[DFT (PBEsol)] fluorite CaF2: K_0 = 87 GPa [measured: bulk modulus = 83 GPa (fluorite)]
[DFT (r2SCAN)] Pb2MgN6C6O6 (R-3), in the Ba2MgN6C6O6 lattice (remark: without LO-TO splitting): highest Γ-point phonon frequency = 1527 1/cm